{"compound": "K3TlF4", "space_group": "I4/mmm", "method": "r²SCAN", "ΔH_f [eV/atom]": -2.65}
{"compound": "Cs2SiF6", "space_group": "Fm-3m", "method": "r²SCAN+rVV10", "ΔH_f [eV/atom]": -3.48, "measured": "formation enthalpy = -2801 kJ/mol (298 K)"}